Computed values

- Pd₄Cu₃Al (space group I4/mmm, no. 139): r²SCAN mean net atomic charge of Pd from Bader analysis -0.64 e, mean net atomic charge of Cu from Bader analysis 0.21 e, mean net atomic charge of Al from Bader analysis 1.92 e
- Ba2Mg4Ge3Si (space group P-4m2): r²SCAN mean net atomic charge of Ba from Bader analysis 1.20 e, mean net atomic charge of Mg from Bader analysis 1.49 e, mean net atomic charge of Ge from Bader analysis -2.26 e, mean net atomic charge of Si from Bader analysis -1.60 e
- Sr₆Bi₂NS (space group Fm-3m, no. 225): r2SCAN+rVV10 mean net atomic charge of Sr from Bader analysis 1.33 e, mean net atomic charge of Bi from Bader analysis -2.17 e, mean net atomic charge of N from Bader analysis -2.04 e, mean net atomic charge of S from Bader analysis -1.59 e
- Na₂AmCl₆ (space group P4₂/mnm, no. 136): r2SCAN+rVV10 mean net atomic charge of Na from Bader analysis 0.89 e, mean net atomic charge of Am from Bader analysis 2.18 e, mean net atomic charge of Cl from Bader analysis -0.66 e